DFT results

GW (G0W0@HSE06) predicts that Rh3Ge5 (P21/c, monoclinic) (start: HSE06) has a theoretical bandgap energy of 0.40 eV.

r2SCAN gives HfRhIr (P63/mmc, hexagonal) an electronic DOS at the Fermi energy of 0.58 per eV per atom.

dielectric-dependent PBE0 gives the amorphous Al2O3/InP heterojunction (remark: a learned potential made the glass; this method failed its lab check) a theoretical Eg (insulator) of 7.250 eV.

PET-MAD-S 1.6+D3(BJ) (machine-learned potential) predicts that SrMg2P2 (P-3m1, trigonal) ([0001] axis strained uniaxially by +2.4%) has a strain energy Es of 3.831 meV per atom and a longitudinal stress in uniaxial tension (+) or compression (−) of 2.204 GPa.